Calculated properties

According to HSE06, BaPdAu<sub>2</sub> in R-3m has a lowest zone-center optical phonon frequency (negative if imaginary) of 47.46 cm^-1.

According to r2SCAN+U, Fe10OF19 in Amm2 has a shear modulus G of 33 GPa and an E-modulus of 91 GPa.

At the SCAN+rVV10 level, ScInCu<sub>2</sub>O<sub>4</sub> in P-3m1 ((1,1) superlattice) shows a volume of 13.1 A^3/atom.

According to r2SCAN, YScW<sub>2</sub>N<sub>6</sub> in C2/c (T = 300 K) has a phonon thermal conductivity along the a axis of 8.1 W/m·K, a LTC along the b-axis of 5.7 W/m·K and a lattice thermal conductivity along [001] of 11 W/m·K.

According to r2SCAN+rVV10, C6H20BGaO in P-1 has an elastic stiffness constant C<sub>11</sub> of 16.6 GPa, an elastic stiffness constant C<sub>12</sub> of 6.6 GPa, an elastic stiffness constant C<sub>13</sub> of 3.8 GPa, an elastic stiffness constant C<sub>22</sub> of 18.3 GPa, an elastic stiffness constant C<sub>23</sub> of 1.9 GPa and an elastic stiffness constant C<sub>33</sub> of 17.0 GPa.

At the r2SCAN level, Fe3NiP4 in Pm shows a saturation magnetization of 0.20 T and a DOS spin polarization at E<sub>F</sub> of 30 %.

At the r2SCAN level, amorphous hafnium aluminum titanium oxide (Hf<sub>0.73</sub>Al<sub>0.19</sub>Ti<sub>0.08</sub>O<sub>1.905</sub>) (remark: a learned potential made the glass) shows a DC dielectric constant of 17.653.

According to r2SCAN with spin–orbit coupling, Tl<sub>2</sub>AgVCl<sub>6</sub> in C2/m has a V orbital moment for magnetization along the b axis of -0.037 Bohr magnetons.

At the r2SCAN level, Y2IrGe in P21/m shows a principal EFG component V<sub>zz</sub> at the Ge site of -2.75 ×10²¹ V/m², a Ge quadrupolar coupling constant C<sub>Q</sub> (absolute value) of 13.0 MHz and a Ge NQR frequency ν<sub>NQR</sub> (highest line) of 2.14 MHz.

According to r2SCAN, ZnB2S4O16 in P21/c has an effective electron mass at 12° to the c direction of 0.64 m_0, a m<sub>e</sub>*[010] of 0.76 m_0 and a conduction-band effective mass 12° off the bc-plane normal of 0.96 m_0.

According to r2SCAN+rVV10, Ta<sub>2</sub>PdSe<sub>4</sub>S<sub>2</sub> in C2/m has a theoretical E<sub>g</sub>^SOC of 0.00 eV.

At the r2SCAN level, LaGdS<sub>2</sub> in R-3m shows a La 5d electron count per atom (filled states) of 2.2, a La 4f electron count per atom (filled states) of 0.2, a mean energy of the filled lanthanum 4f states measured from the Fermi level of -2.44 eV, a Gd 5d electron count per atom (filled states) of 2.1, a Gd 4f electron count per atom (filled states) of 7.1 and a mean energy of the filled gadolinium 4f states measured from the Fermi level of -6.02 eV.